Simulation summary

tetragonal lead tungstate; PET-OMAD-S (machine-learned potential); cell volume 356.3 Å³; number of formula units Z 4